Simulation summary

CaMg₅P₄ (#164); r2SCAN; bulk modulus K 64 GPa
Y₂Ru₂Si₂C (#12); r2SCAN; bulk modulus K 138 GPa
Na₅Ta₁₂N₂₀ (#12); r2SCAN; bulk modulus K 167 GPa
KAlPo₂ (#140); r2SCAN+rVV10; bulk modulus K 22 GPa